Simulation summary

Sr2MnWO6 in P21/c, at 300 K / r²SCAN+U / κ_ph ∥ a 2.8 W/(m·K) / lattice thermal conductivity along the b axis 2.6 W/(m·K) / c-axis lattice thermal conductivity 3.1 W/(m·K)
chalcopyrite InAlAs2 in I-42d, at 600 K / r²SCAN+rVV10 / lattice component of thermal conductivity (κ_l) 8.3 W/(m·K) / isotopically pure lattice thermal conductivity 8.3 W/(m·K) / lattice thermal conductivity at a grain size of 100 nm 3.7 W/(m·K) / lattice thermal diffusivity (D_lat) 5.1 mm²/s / C_V 1.61 MJ/(m³ K) / heat-capacity-weighted anharmonic linewidth (% of frequency) 1.1
trigonal calcium magnesium bismuth arsenide CaMg2BiAs in P3m1, No. 156, 600 K / r²SCAN+rVV10 / κ_ph ∥ a 1.8 W/(m·K) / lattice thermal conductivity along the b axis 1.8 W/(m·K) / c-axis lattice thermal conductivity 1.6 W/(m·K)
rhombohedral indium rhodium fluoride InRhF6 in R-3, No. 148, 300 K / r²SCAN / κ_ph ∥ a 7.2 W/(m·K) / lattice thermal conductivity along the b axis 7.2 W/(m·K) / c-axis lattice thermal conductivity 11 W/(m·K)
kotoite-type cadmium orthoborate, 600 K / r²SCAN / κ_ph ∥ a 2.0 W/(m·K) / lattice thermal conductivity along the b axis 2.1 W/(m·K) / c-axis lattice thermal conductivity 1.7 W/(m·K)
ZnTeO4 in C2/c, at 300 K / r²SCAN / lattice component of thermal conductivity (κ_l) 5.8 W/(m·K) / isotopically pure lattice thermal conductivity 5.9 W/(m·K) / lattice thermal conductivity at a grain size of 100 nm 4.0 W/(m·K) / lattice thermal diffusivity (D_lat) 2.5 mm²/s / C_V 2.31 MJ/(m³ K) / heat-capacity-weighted anharmonic linewidth (% of frequency) 2.4
orthorhombic Gd4GeO8 in Pnma, No. 62, 600 K / r²SCAN / κ_ph ∥ a 1.3 W/(m·K) / lattice thermal conductivity along the b axis 1.7 W/(m·K) / c-axis lattice thermal conductivity 1.7 W/(m·K)
CeTi2O6 in C2/c, at 300 K / r²SCAN / lattice component of thermal conductivity (κ_l) 3.0 W/(m·K) / isotopically pure lattice thermal conductivity 3.0 W/(m·K) / lattice thermal conductivity at a grain size of 100 nm 2.5 W/(m·K) / lattice thermal diffusivity (D_lat) 1.1 mm²/s / C_V 2.71 MJ/(m³ K) / heat-capacity-weighted anharmonic linewidth (% of frequency) 3.6